Calculated properties

According to r2SCAN, LiNb10O18 (P21/c) has a volume of 12.3 Å³/atom.
According to r2SCAN with HSE06 band edges, Mn on Zr's site in Bi2PdZrO6 (C2) (remark: further charges may be stable; Its formation energy is below zero at every Fermi level, so either the crystal takes up this defect in bulk, or a competing phase that would limit it isn't listed) has an emission width at 300 K (hole capture at charge -1) of 0.47 eV.
At the r2SCAN level, In3Rh2La2 (C2/m) shows an electrons per atom (filled shells, La 5d) of 2.1, a band centre from the Fermi level (filled shells, La 5d) of -2.35 eV, an electrons per atom (filled shells, La 4f) of 0.2, a band centre from the Fermi level (filled shells, La 4f) of -1.66 eV, an electrons per atom (filled shells, Rh 4d) of 8.4 and a band centre from the Fermi level (filled shells, Rh 4d) of -2.30 eV.
At the HSE06 level, an Yb_{Y} center in amorphous Y2O3 (remark: this method missed its lab check; a learned potential made the glass; only 3 of 6 sites gave a value) shows a standard deviation over sites of the vertical level above valence band (charge +1 to 0) of 0.20 eV.
According to LDA, Pt substituting for Pd in ScPdAg (I4mm) (1 in 9) (remark: doubtful: it includes the strain energy of another functional's geometry) has a substitution energy of -0.45 eV.
At the r2SCAN level, the Te 3d XPS peak of 1T-CoTe2 (reference: NiTe2, in space group 164) shows a binding energy from the Fermi level of 572.38 eV, a binding energy shift of -0.24 eV, an initial state part of the shift of -0.35 eV and a screening part of the shift of 0.11 eV.
At the r2SCAN level, Rh3MgLa2P4 (P-4m2) shows a formation energy of -1.19 eV/atom.
At the r2SCAN level, LaSc2Ag2In2 (R-3m) shows an interband ε2 (3 eV) of 10 and an interband ε2 (5 eV) of 6.1.
At the r2SCAN+rVV10 level, Tl2K2S3 (C2/m) shows a distance to the next valence band of 1.00 eV.
At the HSE06 level, Ca2NpHfN4 (P2/m) shows a theoretical band gap of 0.91 eV.
At the r2SCAN level, InHf3 (Pm-3m) shows a states at the Fermi level per eV per atom of its element (Hf 5d) of 0.80, a states at the Fermi level per eV per atom of its element (In 5s) of 0.017 and a states at the Fermi level per eV per atom of its element (In 5p) of 0.22.
At the r2SCAN+U level, Al4CoZnO8 (F-43m) (evaluated at temperature T = 300 K) shows a frequency below which heat is carried in 100 nm grains (50%) of 134 cm-1 and a frequency below which heat is carried in 100 nm grains (90%) of 373 cm-1.
According to r2SCAN, Cu5Pt6 (P-1) has a formation energy of -0.12 eV/atom.
According to r2SCAN shifted to the HSE06 gap, AlBaBO4 (Cm) has an onset of direct absorption at 1 per μm of 6.99 eV, a theoretical onset above band gap of 0.93 eV, an onset of direct absorption at 10 per μm of 7.51 eV, a direct absorption at 589 nm of 0.00 per μm and an efficiency of an ideal solar cell 0.5 μm thick by direct absorption of 0.0 %.
According to r2SCAN, Ga2Au2MgLa (P-3m1) has a nearest neighbours (Au–Ga) of 2.57 Å, a nearest neighbours (Mg–Au) of 2.93 Å and a nearest neighbours (La–Ga) of 3.32 Å.
At the r2SCAN level, ordered Cd0.5Zn0.5Sc2O4 (F-43m) shows a lowest optical phonon at the zone centre (negative if imaginary) of 124.3 cm⁻¹, a mean lattice thermal conductivity at 300 K of 9.498 W/(m K) and a mean lattice thermal conductivity at 300 K with a single isotope of each element of 9.606 W/(m K).